Computed values

Task: estimate the DFT-r2SCAN result for Al2 Au4 Ti3 in No. 164.
Answer: DOS at the Fermi level (SOC included) 0.41 per eV per atom

Q: What does DFT-r2SCAN give for Ge2 Ir1 Mn2 Sc3 Sn1 in No. 38 (under uniaxial strain of +4.5% in the [010] direction, other dimensions fixed)?
A: The magnetic moment per atom is 0.8 μB per atom.

Task: estimate the r2SCAN+U result for Ho-211 (BaHo2CuO5) (remark: 4f levels left out).
Answer: E above hull 0.0 meV per atom, calculated density 8.36 g cm⁻³ and μ_net without 4f moments 0.00 μB per formula unit

Task: estimate the DFT-HSE06 result for Ag1 Cu2 O6 Te1 in No. 15.
Answer: largest sphere-integrated Cu moment magnitude 0.75 μ_B, largest sphere-integrated Ag moment magnitude 0.44 μ_B and largest sphere-integrated O moment magnitude 0.19 μ_B

Task: estimate the DFT-HSE06 result for the 2p3/2 core orbital of gallium in Ga1 Sb1.
Answer: binding energy below the valence band edge 1113.93 eV

Q: What does r2SCAN shifted to the HSE06 gap + spin-orbit coupling give for Au1 Cl1 in No. 141?
A: The long-wavelength refractive index is 2.39, the electronic dielectric constant is 5.71, the refractive index n (λ = 589 nm) is 2.60, the birefringence in the long-wavelength limit is 0.093, the refractive-index anisotropy at 589 nm is 0.140 and the direct-transition absorption onset at α = 1 × 10⁴ cm⁻¹ is 1.88 eV.

Task: estimate the DFT-r2SCAN result for KAlWO5 in C2/c.
Answer: cohesive energy with SOC 5.88 eV atom⁻¹

Q: What does DFT-r2SCAN give for Ga1 Ge1 Sr1 Zn2 in No. 107?
A: The electron-phonon resistivity at 300 K is 16 uOhm cm.

Q: What does DFT-r2SCAN give for Ba1 Mg1 S3 Zn1 in No. 63?
A: The incompressibility is 52 GPa.

Q: What does PBEsol+DMFT give for Cl3 H1 Mn1 in No. 2 (remark: not the ground state)?
A: The max. long-lived d moment (PM state) is 4.869 μ_B and the highest instantaneous on-site magnetic moment of the d electrons is 4.881 μ_B.

Task: estimate the HSE06 (on a learned potential's structures, which DFT didn't relax again where its forces were small, with any size correction from that potential's own relaxations, and in HSE06's lattice) result for Nd2MgSnO6 in P21/c.
Answer: HSE06-calculated migration energy Em for 3D diffusion of H_i 0.708 eV

Task: estimate the DFT-r2SCAN result for Rh6SnSb in Fm-3m.
Answer: calculated density 11.76 g cm⁻³, energy relative to competing phases 33 meV per atom, cohesive energy per atom 5.03 eV atom⁻¹ and Fermi-level density of states 0.81 per eV per atom

Q: What does the study of a defect (r2SCAN+rVV10, against HSE06's band edges) give for a Zn_As center in As2 Se1 Te2 in No. 166?
A: The defect formation enthalpy at mid-gap EF under the growth conditions most favourable to the defect is 0.63 eV.

Q: What does DFT-r2SCAN give for Rh2O3(II)-type Ga2O3?
A: The m*h,∥c is 2.8 mₑ, the b-axis hole effective mass is 3.4 mₑ and the effective hole mass parallel to a is 4.5 mₑ.

Task: estimate the DFT-r2SCAN result for the 119Sn Mössbauer spectrum of MgSn2O2(PO4)2 in Fdd2.
Answer: tin isomer shift referenced to SnO2 or CaSnO3 0.04 mm/s, Sn Mössbauer ΔEQ 1.64 mm/s, principal EFG component Vzz at the Sn site -19.7 ×10²¹ V/m² and electric field gradient asymmetry η at the tin nucleus 0.19

Task: estimate the r2SCAN+DMFT at 600 K with a fixed double counting, paramagnetic, from the conductivity under 0.5 eV result for Lu3Mn3Ga2Si in P-62m.
Answer: DMFT plasma frequency from the optical conductivity below 0.5 eV 3.02 eV

Task: estimate the HSE06 + spin-orbit coupling result for the junction between Ge0.75Si0.25 and Ge0.5Si0.5 on Ge0.5Si0.5(001).
Answer: Ec(second layer) - Ec(first layer) -0.146 eV, Ev(first layer) - Ev(second layer) 0.266 eV, calculated band gap of the first layer 0.848 eV and calculated band gap of the second layer 0.968 eV

Q: What does r2SCAN+rVV10 with HSE06 band edges give for a V_Se center in Cd1 Se4 Zn3 in No. 115 (2g site at (0, 0.5, 0.14), under growth conditions most favorable to the defect) (remark: further charges may be stable)?
A: The formation energy at the VBM for charge state +2 is 0.01 eV, the formation energy at the VBM for charge state +1 is 0.95 eV and the formation energy at the VBM for charge state 0 is 1.42 eV.

Q: What does DFT (LDA) give for Mg1 Pb3 S4 in No. 65 (remark: doubtful: the gap is so narrow that the bands may be inverted)?
A: The mh* (harmonic average over directions) is 0.104 mₑ.

Q: What does DFT-r2SCAN give for Ca1 F4 Zn1 in No. 141?
A: The elastic stiffness C11 is 126 GPa, the elastic stiffness C12 is 28.2 GPa, the elastic stiffness C13 is 52.4 GPa, the elastic stiffness C33 is 152 GPa, the elastic stiffness C44 is 19.0 GPa and the elastic stiffness C66 is 1.0 GPa.

Q: What does r2SCAN+rVV10 and r2SCAN give for GeSbF5 in P1?
A: The vibrational frequency with the highest IR intensity is 506 1/cm, the IIR of the strongest band is 505 km/mol, the infrared intensity sum is 2643 km/mol and the highest infrared-active longitudinal optical mode frequency is 613 1/cm.

Task: estimate the SevenNet-l3i5 (machine-learned potential) result for Al1 La2 Lu1 O6 in No. 148.
Answer: incompressibility 159 GPa

Q: What does DFT-PBEsol give for Ru4 Ti3 Zn1 in No. 166?
A: The formation energy from the elements is -0.6 eV atom⁻¹.

Q: What does r2SCAN+rVV10 give for AuAg4Sn in C2/m?
A: The formation energy from the elements is 0.0 eV atom⁻¹.

Q: What does DFT-r2SCAN give for La3RuAl3Si2 in P-62m?
A: The plasma energy is 2.74 eV, the rms Fermi velocity ⟨v_F²⟩^(1/2) is 3.56 ×10⁵ m/s, the product of electrical resistivity ρ and carrier mean free path λ is 24.6 ×10⁻¹⁶ Ω m², the ħω_p,min is 2.52 eV, the largest intraband plasma frequency is 3.13 eV and the figure of merit ρλ along the optimal transport axis is 17.0 ×10⁻¹⁶ Ω m².

Task: estimate the DFT-r2SCAN result for Sb4 Sc3 Sr3 in No. 11.
Answer: V/N 33 Å3/atom

Task: estimate the r2SCAN+DMFT at 600 K with a fixed double counting result for Ca3 Co2 La1 N4 Ni2 in No. 81 (double counting: fixed, bands: r2scan, kelvin: 600).
Answer: magnetic-ion character at the poorer band edge in DMFT, set to 0 if gapless or if a wide band determines the gap 0.00 %

Task: estimate the DFT-r2SCAN result for H6 Lu1 Th2 in No. 139.
Answer: formation energy from the elements -0.6 eV atom⁻¹

Task: estimate the HSE06 + spin-orbit coupling result for holes in orthorhombic SiS2.
Answer: thermoelectric power at 900 K and a carrier density of 1e+18 cm⁻³ 750 μV/K, thermoelectric power at 900 K and a carrier density of 1e+19 cm⁻³ 552 μV/K, thermoelectric power at 900 K and a carrier density of 1e+20 cm⁻³ 354 μV/K and thermoelectric power at 900 K and a carrier density of 1e+21 cm⁻³ 159 μV/K

Task: estimate the DFT (LDA) result for Ir2 Pt1 in No. 164.
Answer: DOS near EF (about ±0.2 eV) 1.097 states/eV per atom and mean magnitude of the group velocity on the Fermi surface 5.012 10⁵ m/s

Q: What does DFT-r2SCAN give for InTi4N2S in P-6m2?
A: The incompressibility is 163 GPa.

Task: estimate the DFT-r2SCAN result for EuZrS3 in Pnma.
Answer: real dielectric function ε1(633 nm) 7.8 and dielectric loss factor ε″ at 633 nm wavelength 1.8